DFT results

Formula  Symmetry  Case  Method  Remark  Result
tetragonal RuO2(101)/trigonal Ta2C(01-11)  -  -  r2SCAN+rVV10  -  work of separation (WoS) 3.81 J m-2; shortest nearest-neighbour distance across the interface 1.89 Å; ΔΦ (film relative to the substrate) 0.665 eV
Ga2SbP  I-42d  P on Ga's site  HSE06  -  (−/2−) charge transition level above the VBM 1.48 eV; (−/2−) charge transition level below the CBM 0.12 eV
Mg4Rh3Ag  R-3m, No. 166  -  r2SCAN  -  bare conduction-electron plasma energy Ep 5.22 eV; minimum principal-axis bare plasma energy ħω_p,min 5.10 eV; first (lowest) plasmon energy 14.32 eV; localized surface plasmon resonance quality factor −ε1/ε2 at 633 nm 0.47; solar absorptance of an opaque sample 37 %; luminous transmittance of a 10 nm thick film 28 %
NbMoSi (001)  Pnma, No. 62  4.0 Å film  HSE12s  doubtful: it includes the strain energy of another functional's geometry  surface energy per unit area 2.81 J m-2
α-NaFeO2-type KBiSe2  -  -  r2SCAN with spin–orbit coupling  The undoped crystal's own electrons and holes change the coefficient by 10 μV/K or more up to 10¹⁹ per cm³ at 900 K, and the second set's often at heavier doping and lower temperature too. Those values, of which some even have their sign reversed, hang on the gap, and on giving electrons and holes the same relaxation time. r2SCAN usually makes a gap too narrow. HSE06 gives these bands a gap of 1.17 eV  intrinsic a-axis conductivity per unit relaxation time (σa/τ) at T = 600 K 0.0026 ×10¹⁸ per Ω m s; intrinsic a-axis conductivity per unit relaxation time (σa/τ) at T = 900 K 0.090 ×10¹⁸ per Ω m s; intrinsic c-axis conductivity per unit relaxation time (σc/τ) at T = 600 K 0.00022 ×10¹⁸ per Ω m s; intrinsic c-axis conductivity per unit relaxation time (σc/τ) at T = 900 K 0.0061 ×10¹⁸ per Ω m s
ordered MgSe0.8S0.2  Immm, No. 71  Se self-interstitial (Se_i), in the growth that favours it most  r2SCAN with HSE06 band edges  -  formation energy E_f of the defect with charge +2 for a Fermi level at the top of the valence band 1.95 eV; formation energy E_f of the defect with charge -1 for a Fermi level at the top of the valence band 5.82 eV
YbPd2Si2  I4/mmm, No. 139  -  r2SCAN  -  Bader volume averaged over Yb sites 15.4 Å3; Bader volume averaged over Pd sites 19.0 Å3; Bader volume averaged over Si sites 15.7 Å3
GdPd2O4  I4_1/a, No. 88  -  PBEsol  -  near-Fermi-level density of states (DOS, window half-width ≈ 0.4 eV) 0.498 states/eV per atom; spin polarization around the Fermi energy 7.09 %; maximum atom-resolved spin moment 6.861 μ_B
AgGaAl4S8  P-42m  -  r2SCAN  -  compression modulus 44 GPa
Bi2Mg4O9 (01-11)  P-3c1, No. 165  terminated by O over Mg and O  r2SCAN  -  outward relaxation of surface O atoms relative to the slab center 0.02 Å
La2Pd2O5  P4_2/m, No. 84  -  r2SCAN  -  dimensionless Fröhlich coupling strength for electrons 2.12; electron polaron binding energy 94 meV; polaronic electron mass 2.0 m_0; average LO phonon energy 43 meV
ordered Cs2.75Li0.25MnO4  I-42m, No. 121  -  r2SCAN+U  -  Bader volume averaged over Cs sites 33.9 Å3; Bader volume averaged over Li sites 3.3 Å3; Bader volume averaged over Mn sites 7.7 Å3; Bader volume averaged over O sites 17.4 Å3